We ran DFT-r2SCAN on La₃O₂Se₂ [C2/m] and found that its resistivity times mean free path along worst axis is 306 ×10⁻¹⁶ Ω m² and its spin polarisation of current is 6 %.

When In₆Au₅ [C2/m] is calculated with DFT-r2SCAN, the resistivity times mean free path along worst axis is 16.8 ×10⁻¹⁶ Ω m².

When SrNiAgGe [P4/nmm] is calculated with DFT-r2SCAN, the resistivity times mean free path along worst axis is 22.6 ×10⁻¹⁶ Ω m².

When Y₅Si₃H [P6₃/mcm] is calculated with DFT-r2SCAN, the resistivity times mean free path along worst axis is 43.4 ×10⁻¹⁶ Ω m².

We ran DFT-r2SCAN on In₂AuLa [Cmcm] and found that its resistivity times mean free path along worst axis is 31.8 ×10⁻¹⁶ Ω m².

We ran DFT-r2SCAN on Al₄PtIrSc₂ [Amm2] and found that its resistivity times mean free path along worst axis is 16.8 ×10⁻¹⁶ Ω m².

When IrZn4 [C2/c] is calculated with DFT-r2SCAN, the resistivity times mean free path along worst axis is 20.6 ×10⁻¹⁶ Ω m².

We ran DFT-r2SCAN on Ru₆TaZr₅ [Immm] and found that its resistivity times mean free path along worst axis is 15.9 ×10⁻¹⁶ Ω m².